Computed values

## hexagonal CeHBrCl (space group P63mc)
r2SCAN+rVV10 results
largest sphere-integrated spin magnetisation: 0.93 μB
splitting between spin-up and spin-down bands averaged over the top 1 eV of filled states: 0.000 eV
splitting between spin-up and spin-down bands averaged over the bottom 1 eV of empty states: 0.00 eV

## MnPd4Au7 (space group P-1)
r²SCAN results
largest sphere-integrated spin magnetisation: 4.32 μB